{"compound": "ZnRu4Nb3", "space_group": "P4/mmm, no. 123", "method": "r2SCAN meta-GGA", "total magnetic moment [μB/formula unit]": 0.00}
{"compound": "Co2SrP2", "space_group": "I4/mmm, no. 139", "method": "DFT (PBE)", "magnetic moment [μB/formula unit]": 0.62}
{"compound": "SnMgNa2Te4", "space_group": "Pc, no. 7", "method": "r2SCAN+rVV10", "total spin moment per formula unit [μB]": 0.00}
{"compound": "B2 ZnTb", "method": "r2SCAN meta-GGA", "remark": "4f moments left out", "magnetic moment [μB/formula unit]": 0.21}
{"compound": "CoMnF4", "space_group": "Cmmm", "method": "r2SCAN+U", "total magnetic moment per formula unit [μB]": 2.00}
{"compound": "MnRh6Ga", "space_group": "P4/mmm", "method": "r2SCAN meta-GGA", "total magnetic moment [μB per formula unit]": 0.00}
{"compound": "Cd2PmF7", "space_group": "I4/m, no. 87", "method": "r2SCAN+rVV10", "remark": "4f moments left out", "magnetic moment [μB per formula unit]": 0.00}
{"compound": "Sc4SbSeBr4", "space_group": "P3m1, no. 156", "method": "r2SCAN meta-GGA", "magnetic moment [μB/formula unit]": 0.00}
{"compound": "Sc4CBiSb", "space_group": "Cmcm", "method": "r2SCAN meta-GGA", "total magnetic moment per formula unit [μB]": 1.18}
{"compound": "Co2RbO3", "space_group": "Cc, no. 9", "method": "r2SCAN+U", "total magnetic moment [μB/formula unit]": 1.00}
{"compound": "IrNiNp", "space_group": "Imma, no. 74", "method": "r2SCAN meta-GGA", "remark": "the magnetic order is undecided", "magnetic moment [μB/formula unit]": 3.53}
{"compound": "Cs2Fe2IBr5", "space_group": "Cm", "method": "DFT (PBEsol)", "remark": "another spin order may be lower", "net magnetic moment per formula unit [μB]": 8.0}
{"compound": "MnIrSi", "space_group": "Pnma", "method": "DFT (PBE)", "remark": "other calculations of this phase find no net moment", "magnetic moment per formula unit [μB]": 3.33}
{"compound": "PbMn15O16", "space_group": "I-42m", "method": "r2SCAN+U", "net moment [μB per formula unit]": 5.00}
{"compound": "Al2Fe5V", "space_group": "R-3m, no. 166", "method": "r2SCAN meta-GGA", "remark": "doubtful: the cell isn't fully relaxed; another spin order may be lower", "total magnetic moment [μB per formula unit]": 9.33}
{"compound": "Mo2S3", "space_group": "P21/m, no. 11", "method": "AM05", "total spin moment per formula unit [μB]": 0.00}
{"compound": "Cs2GaNH2F4", "space_group": "P21, no. 4", "method": "HSE06 hybrid DFT", "magnetic moment per formula unit [μB]": 0.00}
{"compound": "Ni3Mn3Ge2", "space_group": "R-3m, no. 166", "method": "r2SCAN+rVV10", "remark": "another spin order may be lower", "magnetic moment per formula unit [μB]": 7.88}
{"compound": "U3RhRb2O12", "space_group": "R-3m, no. 166", "method": "r2SCAN meta-GGA", "net moment [μB per formula unit]": 0.00}
{"compound": "Cu2BaTe2", "space_group": "Pnma, no. 62", "method": "r2SCAN+rVV10", "net magnetic moment [μB per formula unit]": 0.00}
{"compound": "HfSiS", "space_group": "P4/nmm, no. 129", "method": "r2SCAN+rVV10", "total spin moment [μB per formula unit]": 0.00}
{"compound": "Li4BN2(N3)", "space_group": "P4/mmm", "method": "r2SCAN+rVV10", "magnetic moment per formula unit [μB]": 0.00}
{"compound": "Co5Y12Ge", "space_group": "Immm, no. 71", "method": "r2SCAN meta-GGA", "total spin moment per formula unit [μB]": 0.00}
{"compound": "Bi2Sr", "space_group": "P21/m, no. 11", "method": "r2SCAN+rVV10", "net magnetic moment [μB per formula unit]": 0.00}
{"compound": "BiSn2Sr", "space_group": "P4/mmm, no. 123", "method": "DFT (PBE)", "net magnetic moment [μB per formula unit]": 0.00}
{"compound": "Fe12O15(OH)6·H2O", "space_group": "C2, no. 5", "method": "r2SCAN+U+rVV10", "net moment [μB per formula unit]": 0.00}
{"compound": "In2Cu4Ti3", "space_group": "P-3m1, no. 164", "method": "r2SCAN meta-GGA", "net magnetic moment per formula unit [μB]": 1.8}
{"compound": "rhombohedral CrCl3", "space_group": "R-3, no. 148", "method": "rev-vdW-DF2", "total magnetic moment [μB per formula unit]": 3.0}
{"compound": "InAuS2", "space_group": "R-3m, no. 166", "method": "r2SCAN meta-GGA", "net moment per formula unit [μB]": 0.00}
{"compound": "AlIr2Sc2", "space_group": "C2/c, no. 15", "method": "r2SCAN meta-GGA", "total spin moment [μB/formula unit]": 0.00}
{"compound": "YMnInO5", "space_group": "Pbam", "method": "r2SCAN+U", "remark": "the magnetic order is undecided", "net moment [μB/formula unit]": 3.00}
{"compound": "TaTi5C5", "space_group": "C2/m, no. 12", "method": "r2SCAN meta-GGA", "net magnetic moment per formula unit [μB]": 0.00}